At the r2SCAN level, ordered LaGa₀.₅Al₀.₅ (space group Amm2, no. 38) shows a μ_0M_s of 0.035 T and a degree of spin polarisation at the Fermi energy of 43 %.
At the r²SCAN+U level, Ce₃AmZr₄O₁₄ (space group R3̄m, no. 166) shows a μ_0M_s of 0.34 T.